When Si₀.₆₆La₀.₃₄Ox glass is calculated with HSE06 hybrid DFT (remark: a learned potential made the glass), the calculated gap with tail states is 5.879 eV.
When Si₀.₆₄Mg₀.₃₆Ox glass is calculated with HSE06 hybrid DFT (remark: a learned potential made the glass), the calculated gap with tail states is 5.631 eV.
We ran HSE06 hybrid DFT on amorphous Ta45Si35Ti10Y10 oxide (remark: a learned potential made the glass) and found that its calculated gap with tail states is 4.646 eV.
We ran r2SCAN meta-GGA on amorphous Si63Sc29Al8 oxynitride with 17% N (remark: a learned potential made the glass) and found that its calculated gap with tail states is 3.355 eV.
When La₀.₅₁Al₀.₂₉Si₀.₂Ox glass is calculated with HSE06 hybrid DFT (remark: a learned potential made the glass), the calculated gap with tail states is 5.354 eV.
We ran HSE06 hybrid DFT on Mg-Si-Ti-O-N glass (cation ratio Mg:Si:Ti = 57:36:7, N/(N+O) = 0.1) (remark: a learned potential made the glass) and found that its calculated gap with tail states is 4.260 eV.
We ran HSE06 hybrid DFT on Si-Mg-Ti-Sc-O-N glass (cation ratio Si:Mg:Ti:Sc = 72:14:8:6, N/(N+O) = 0.23) (remark: a learned potential made the glass) and found that its calculated gap with tail states is 3.139 eV.
We ran HSE06 hybrid DFT on amorphous Si69Sr31 oxynitride with 31% N (remark: a learned potential made the glass) and found that its calculated gap with tail states is 4.338 eV.